| formula | symmetry | method | result |
|---|---|---|---|
| triclinic TiCrCuO4 | P-1 | r2SCAN+U | computed least direct gap 1.76 eV |
| C12H12Cl4N2Pd | P-1 | HSE06 | computed least direct gap 2.38 eV; computed band gap with spin-orbit coupling 2.27 eV |
| monoclinic CrAt2 | C2/m | r2SCAN+rVV10 | computed least direct gap 0.69 eV; computed band gap with spin-orbit coupling 0.40 eV |
| triclinic Ca3SiO4Br2 | P-1 | HSE06 | computed least direct gap 5.85 eV; computed band gap with spin-orbit coupling 5.79 eV |